Simulation summary

According to r2SCAN+rVV10, fcc Au (111) on orthorhombic Ta3N5 (001) has a shortest film–substrate distance of 2.26 Å and a potential step due to the interface dipole of 1.04 eV.